First-principles data

Calculations on intermetallic Ho4NiRh3 (space group Pmmm, orthorhombic) with r2SCAN meta-GGA yield a formation energy from the elements of -0.83 eV/atom.

With r2SCAN meta-GGA, we obtain for cesium potassium palladium carbide (Cs3KPd2C4) (space group Cm, monoclinic) a formation energy from the elements of -0.04 eV/atom.

Calculations on La9CoNi2Bi3 (space group P-3m1) with MACE-MPA-0 (machine-learned potential) yield a formation energy from the elements of -0.49 eV/atom.

With r2SCAN meta-GGA, we obtain for potassium europium tantalum oxide (K2EuTa5O15) (space group Pbam, orthorhombic) a formation energy from the elements of -3.09 eV/atom.

With r2SCAN meta-GGA, we obtain for Y4Mg3Cu2 (space group C2/m) a formation energy from the elements of -0.10 eV/atom.

Calculations on AgBiP2S6 (space group P-1, triclinic) with optB88-vdW yield a formation energy from the elements of -0.30 eV/atom.

With r2SCAN+rVV10, we obtain for copper chromium selenide (CuCrSe2) (space group R3m, rhombohedral) a formation energy from the elements of -0.58 eV/atom.

With HSEsol, we obtain for barium tin sulfide (BaSn2S5) (space group Pccn, orthorhombic) a formation energy from the elements of -0.97 eV/atom.

With HSE06 hybrid DFT, we obtain for intermetallic Ag5Pt (space group Pmmm, orthorhombic) a formation energy from the elements of -0.02 eV/atom.

With HSE06 hybrid DFT, we obtain for BiO8SiSrV (space group P3, trigonal) (remark: doubtful: it includes the strain energy of another functional's geometry) a formation energy from the elements of -2.04 eV/atom.

With PET-OMat-S (machine-learned potential), we obtain for MoReSe8VW (space group Pmm2, orthorhombic) (remark: doubtful: it includes the strain energy of another functional's geometry) a formation energy from the elements of -0.52 eV/atom.

With r2SCAN+rVV10, we obtain for Ge2S7V (space group C2/m, monoclinic) a formation energy from the elements of -0.50 eV/atom.